{"formula": "manganese cobalt germanide (MnCoGe2)", "sg": "P6_3/mmc", "xc": "r2SCAN", "cell volume [Å³]": 110.6, "number of atoms in the cell": 8, "volume per atom [Å³]": 13.82}
{"formula": "Zr-Pt-Ga compound Zr6PtGa2", "sg": "P-62m", "xc": "SevenNet-0 (machine-learned potential)", "conventional cell volume (9 atoms) [Å³]": 188.5, "volume per atom [Å³]": 20.95}